When BiIn4Sb3O8 in R-3m is calculated with HSEsol (remark: doubtful: it includes the strain energy of another functional's geometry), the energy of mixing from InBiO2 and InSbO2 in the R-3m structure is -2.594 meV/atom.